With DFT-r2SCAN, we obtain for Ga2GeLa5 (I4/mcm, no. 140) a field gradient Vzz (Ga) of 3.69 ×10²¹ V/m², a field gradient's asymmetry (Ga) of 0.97, a quadrupole coupling size (Ga) of 15.2 MHz, a highest NQR line (Ga) of 8.73 MHz, a field gradient Vzz (Ge) of -3.28 ×10²¹ V/m² and a field gradient's asymmetry (Ge) of 0.00.